At the PET-OMat-S (machine-learned potential) level, Pd4In3Sb (palladium indium antimonide) (#65) shows a unit cell volume (16 atoms) of 322.7 Å³ and a volume per atom of 20.17 Å³.